Calculated properties

Q: What does r²SCAN+D3(BJ) give for WMoS4 (P-6m2, no. 187) (ordering with P-6m2 symmetry, 50% of pairs unlike)?
A: The ΔE relative to the P-6m2 ordered structure (0% unlike pairs) is -1.879 meV atom⁻¹.